crystal & space group & system & functional & result \\
\hline
KPd2O3 & R-3m & - & DFT-r2SCAN & incompressibility 70 GPa \\
SrFeNiP2 & I-4m2 & - & DFT-r2SCAN & average Bader charge of Sr 1.43 e; average Bader charge of Fe 0.49 e; average Bader charge of Ni 0.05 e; average Bader charge of P -0.99 e \\
Y$_{3}$Ag$_{3}$Ga$_{8}$ & No. 71 & neutral point defect V$_{Ga}$, Wyck. 8l, x/a = 0, y/b = 0.28, z/c = 0.14, Ga-rich chemical potential limit & DFT-r2SCAN & defect formation energy without geometry optimisation 1.13 eV; net magnetic moment change Δμ 0.0 Bohr magnetons \\
Cs$_{2}$NaLuF$_{6}$ & No. 225 & - & DFT-PBEsol & formation energy from the elements -3.32 eV atom⁻¹ \\